Calculated properties

With DFT (r2SCAN), we obtain for cubic perovskite thallium manganese trichloride a calculated smallest valence-to-conduction band separation at the same k-point of 3.67 eV.
With hybrid DFT (HSE06), we obtain for monoclinic Na2AgPaS4 in No. 10 a calculated smallest valence-to-conduction band separation at the same k-point of 1.75 eV, a calculated electronic band gap Eg with SOC included of 1.60 eV and a calculated minimum vertical band gap in the presence of SOC of 1.60 eV.
Calculations on monoclinic PbCuF5 in No. 15 with DFT (r2SCAN) yield a calculated smallest valence-to-conduction band separation at the same k-point of 0.21 eV and a calculated electronic band gap Eg with SOC included of 0.20 eV.
Calculations on monoclinic BiCuF6 in No. 12 with hybrid DFT (HSE06) yield a calculated smallest valence-to-conduction band separation at the same k-point of 3.04 eV and a calculated electronic band gap Eg with SOC included of 2.93 eV.
Calculations on monoclinic LiMg2ScSe4 in No. 10 with hybrid DFT (HSE06) yield a calculated smallest valence-to-conduction band separation at the same k-point of 1.95 eV, a calculated electronic band gap Eg with SOC included of 1.80 eV and a calculated minimum vertical band gap in the presence of SOC of 1.80 eV.
Calculations on tetragonal Cs2Hg6S7 in No. 102 (on the r2SCAN+rVV10 structure) with LC-ωPBE yield a calculated smallest valence-to-conduction band separation at the same k-point of 6.15 eV. Experimentally, it has a band gap of 1.65 eV.
With hybrid DFT (HSE06), we obtain for K2DyTmSe4 in P2/m (remark: 4f levels left out) a calculated smallest valence-to-conduction band separation at the same k-point of 2.72 eV.
With hybrid DFT (HSE06), we obtain for triclinic C15H19N in No. 2 a calculated smallest valence-to-conduction band separation at the same k-point of 4.74 eV and a calculated electronic band gap Eg with SOC included of 4.71 eV.
Calculations on monoclinic K2SrCd2S4 in No. 12 with hybrid DFT (HSE06) yield a calculated smallest valence-to-conduction band separation at the same k-point of 2.62 eV and a calculated electronic band gap Eg with SOC included of 2.62 eV.
Calculations on trigonal RbSmCdCl6 in No. 163 with hybrid DFT (HSE06) (remark: 4f levels left out) yield a calculated smallest valence-to-conduction band separation at the same k-point of 5.68 eV.
Calculations on monoclinic Fr5OsO6 in No. 12 with hybrid DFT (HSE06) yield a calculated smallest valence-to-conduction band separation at the same k-point of 1.32 eV.
Calculations on orthorhombic BaSrHgAs2 in No. 36 with hybrid DFT (HSE06) yield a calculated smallest valence-to-conduction band separation at the same k-point of 0.71 eV, a calculated electronic band gap Eg with SOC included of 0.67 eV and a calculated minimum vertical band gap in the presence of SOC of 0.67 eV.
Calculations on monoclinic Na2SrCeS4 in No. 10 with hybrid DFT (HSE06) yield a calculated smallest valence-to-conduction band separation at the same k-point of 2.28 eV, a calculated electronic band gap Eg with SOC included of 1.97 eV and a calculated minimum vertical band gap in the presence of SOC of 2.17 eV.
Calculations on monoclinic Rb3Ba2NpTe6 in No. 12 with hybrid DFT (HSE06) yield a calculated smallest valence-to-conduction band separation at the same k-point of 0.62 eV.
With hybrid DFT (HSE06), we obtain for trigonal Sr3(SH)4S in No. 164 a calculated smallest valence-to-conduction band separation at the same k-point of 4.54 eV and a calculated electronic band gap Eg with SOC included of 4.10 eV.
With r2SCAN+rVV10, we obtain for rhombohedral Ca3SbP in No. 161 a calculated smallest valence-to-conduction band separation at the same k-point of 1.78 eV and a calculated electronic band gap Eg with SOC included of 1.73 eV.
Calculations on Mg2W3O8 in Cm with hybrid DFT (HSE06) yield a calculated smallest valence-to-conduction band separation at the same k-point of 2.21 eV and a calculated electronic band gap Eg with SOC included of 2.10 eV.
With r2SCANh, we obtain for Aurivillius-phase Bi2W2O9 in No. 60 a calculated smallest valence-to-conduction band separation at the same k-point of 3.63 eV, a calculated electronic band gap Eg with SOC included of 3.48 eV, a mass per unit volume of 8.79 g cm⁻³ and an energy relative to the most stable decomposition products of -4 meV atom⁻¹. In the lab, Bi2W2O9 (aurivillius-like) shows a band gap of 3.0 eV.
With hybrid DFT (HSE06), we obtain for triclinic C5H9N2NaO6 in No. 2 a calculated smallest valence-to-conduction band separation at the same k-point of 2.99 eV and a calculated electronic band gap Eg with SOC included of 2.96 eV.
With DFT (r2SCAN), we obtain for orthorhombic Sc2WN4 in No. 62 a calculated smallest valence-to-conduction band separation at the same k-point of 2.35 eV.
Calculations on monoclinic Li2GdSiN3 in No. 12 with hybrid DFT (HSE06) yield a calculated smallest valence-to-conduction band separation at the same k-point of 3.54 eV and a calculated electronic band gap Eg with SOC included of 3.29 eV.
With QSGW, we obtain for rhombohedral dibismuth tritelluride (on the r2SCAN+rVV10 structure) a calculated smallest valence-to-conduction band separation at the same k-point of 0.95 eV. Experiment gives it a smallest direct gap of 0.18 eV.
Calculations on rhombohedral Sr2AlRuO6 in No. 166 with DFT (r2SCAN) yield a calculated smallest valence-to-conduction band separation at the same k-point of 1.25 eV.
With hybrid DFT (HSE06), we obtain for monoclinic ZrSnO4 in No. 13 a calculated smallest valence-to-conduction band separation at the same k-point of 5.42 eV.